compound	symmetry	system	method	result
Fm-3m YN(100) on F-43m BN(110)	-	-	r2SCAN+rVV10	work of separation 1.26 J/m²; minimum interfacial distance 1.44 Å; interfacial dipole energy -2.49 eV
hexagonal K₃P(0001) covered by trigonal GeO₂(10-10)	-	-	r2SCAN+rVV10	minimum interfacial distance 2.49 Å; interfacial dipole energy 2.42 eV
PtRuO₄	Cmmm, no. 65	99Ru Mössbauer spectrum	r²SCAN	isomer shift (IS) at the Ru site relative to Ru metal -0.25 mm/s; electric quadrupole interaction parameter eQV_zz for ruthenium 1.12 mm/s; Vzz(Ru) 14.5 ×10²¹ V/m²; asymmetry parameter η of the Ru EFG tensor 0.15
Ca2SF2	P-3m1	-	r²SCAN	shear modulus 43.0 GPa; Young's modulus of elasticity 108 GPa; negative ratio of transverse to axial strain 0.25; ρ 2.89 g cm⁻³; hydrostatic bulk modulus 72.5 GPa; universal anisotropy factor AU 0.13